First-principles data

| Crystal | Symmetry | Theory | Result |
|---|---|---|---|
| C9H6O8Pb2 | #2 | r²SCAN+rVV10 | average QTAIM charge of Pb 1.47 e; average QTAIM charge of H 0.37 e; average QTAIM charge of C 0.55 e; average QTAIM charge of O -1.26 e |
| Rh4Sn6Zr | #121 | r2SCAN meta-GGA | average QTAIM charge of Zr 1.55 e; average QTAIM charge of Rh -0.96 e; average QTAIM charge of Sn 0.38 e |
| Tl3CdBr6 | P21/c | r²SCAN+rVV10 | average QTAIM charge of Tl 0.77 e; average QTAIM charge of Cd 1.07 e; average QTAIM charge of Br -0.56 e |
| HfNb2 | #139 | r2SCAN meta-GGA | average QTAIM charge of Hf 0.71 e; average QTAIM charge of Nb -0.36 e |
| AlCuGa2Ir2Zr3 | #38 | r2SCAN meta-GGA | average QTAIM charge of Zr 1.68 e; average QTAIM charge of Ir -2.31 e; average QTAIM charge of Cu -1.36 e; average QTAIM charge of Ga -0.20 e; average QTAIM charge of Al 1.34 e |
| Ca3Cu2Ni2Sb4 | #164 | r2SCAN meta-GGA | average QTAIM charge of Ca 1.42 e; average QTAIM charge of Ni -0.21 e; average QTAIM charge of Cu -0.34 e; average QTAIM charge of Sb -0.80 e |
| As4Cu3La2Pd | #115 | r2SCAN meta-GGA | average QTAIM charge of La 1.63 e; average QTAIM charge of Pd -0.45 e; average QTAIM charge of Cu 0.05 e; average QTAIM charge of As -0.74 e |
| C28H22N2O18Sm2 | #2 | r²SCAN+rVV10 | average QTAIM charge of N -1.38 e; average QTAIM charge of H 0.30 e; average QTAIM charge of Sm 2.33 e; average QTAIM charge of C 0.51 e; average QTAIM charge of O -1.27 e |
| C6H24Cl6N3Sb | #2 | r²SCAN+rVV10 | average QTAIM charge of N -1.13 e; average QTAIM charge of H 0.21 e; average QTAIM charge of Sb 1.67 e; average QTAIM charge of C 0.14 e; average QTAIM charge of Cl -0.68 e |
| C21H44LiN3Si2 | P1 | r²SCAN+rVV10 | average QTAIM charge of Li 0.89 e; average QTAIM charge of Si 3.02 e; average QTAIM charge of C -0.11 e; average QTAIM charge of N -1.54 e; average QTAIM charge of H 0.00 e |
| BaMgSb2Sn | #36 | r²SCAN+rVV10 | average QTAIM charge of Ba 1.31 e; average QTAIM charge of Mg 1.53 e; average QTAIM charge of Sn 0.23 e; average QTAIM charge of Sb -1.54 e |
| Na5O4Tl | #61 | r2SCAN meta-GGA | average QTAIM charge of Na 0.85 e; average QTAIM charge of Tl 1.23 e; average QTAIM charge of O -1.37 e |
| Ga4Ir3RuY2 | #115 | r2SCAN meta-GGA | average QTAIM charge of Y 1.85 e; average QTAIM charge of Ru -0.78 e; average QTAIM charge of Ir -1.49 e; average QTAIM charge of Ga 0.39 e |
| Ca3InZn2 | #65 | r2SCAN meta-GGA | average QTAIM charge of Ca 1.30 e; average QTAIM charge of Zn -1.24 e; average QTAIM charge of In -1.41 e |
| AuLa3S7Sn | #173 | r2SCAN meta-GGA | average QTAIM charge of La 1.95 e; average QTAIM charge of Au -0.01 e; average QTAIM charge of Sn 1.59 e; average QTAIM charge of S -1.06 e |
| BiInSn2Te5 | #36 | r²SCAN+rVV10 | average QTAIM charge of Bi 0.81 e; average QTAIM charge of In 0.77 e; average QTAIM charge of Sn 0.70 e; average QTAIM charge of Te -0.60 e |
| O8S2Sn | #14 | r2SCAN meta-GGA | average QTAIM charge of Sn 2.76 e; average QTAIM charge of S 4.08 e; average QTAIM charge of O -1.37 e |
| C12H9Cl5FeN3P3 | #11 | r²SCAN+rVV10 | average QTAIM charge of Fe 0.84 e; average QTAIM charge of C -0.19 e; average QTAIM charge of P 3.36 e; average QTAIM charge of N -2.13 e; average QTAIM charge of Cl -0.62 e |
| La6PSb2Te3 | #12 | r²SCAN+rVV10 | average QTAIM charge of La 1.57 e; average QTAIM charge of Sb -1.68 e; average QTAIM charge of P -1.92 e; average QTAIM charge of Te -1.37 e |
| RhPdSb | P4/nmm | r2SCAN meta-GGA | average QTAIM charge of Rh -0.37 e; average QTAIM charge of Pd -0.19 e; average QTAIM charge of Sb 0.57 e |
| Ba4PdRh | #14 | r2SCAN meta-GGA | average QTAIM charge of Ba 0.90 e; average QTAIM charge of Rh -1.94 e; average QTAIM charge of Pd -1.68 e |
| CuLi3O2 | #72 | r2SCAN meta-GGA | average QTAIM charge of Li 0.88 e; average QTAIM charge of Cu 0.39 e; average QTAIM charge of O -1.51 e |
| β-BMn | - | r2SCAN meta-GGA | average QTAIM charge of Mn 0.69 e; average QTAIM charge of B -0.69 e |
| GaInPt2 | #11 | r2SCAN meta-GGA | average QTAIM charge of Pt -0.85 e; average QTAIM charge of In 0.88 e; average QTAIM charge of Ga 0.82 e |